Computed values

* HP1-SiS2: HSE06+D3 volume of the conventional unit cell 286.5 Å³, number of formula units Z 4
* cubic CuAgSb in F-43m: r²SCAN conventional cell volume (Z = 4) 233.7 Å³
* rhombohedral CuMgO2 in R3m: DFT-LDA volume of the unit cell (hexagonal axes) 135.4 Å³, number of formula units Z 3
* rhombohedral GaTi2N in R-3m: HSE volume of the unit cell (hexagonal axes, Z = 3) 153.6 Å³
* monoclinic SnZn2Te2Se2 in P2: GGA-PBEsol unit-cell volume (Z = 1) 195.2 Å³, volume per atom 27.89 Å³
* tetragonal AlRbO2 in I-42d: HSE cell volume V 248.9 Å³, number of formula units Z 4
* monoclinic W3SeS5 in Cm: HSE06+D3 unit cell volume (Z = 2) 308.5 Å³
* tetragonal ZnSnSSe in P4/mmm: PET-OMat-S (machine-learned potential) cell volume V (4 atoms) 88.76 Å³